Simulation summary

MACE-MPA-0 (machine-learned potential) gives orthorhombic Ga2GeTe in Fdd2, no. 43 (I-4 configuration) an energy relative to the ordered I-42d structure of 0.000 meV/atom.